Co2NiPdAl4 [R-3m] was studied in r²SCAN, where its average volume per atom equals 12.4 Å³ per atom. A sheet of W3Mo2S7Se3 [Cm] (1 layer) was studied in HSE06+D3(BJ) (remark: doubtful: it includes the strain energy of another functional's geometry), where its E_f equals -0.77 eV atom⁻¹.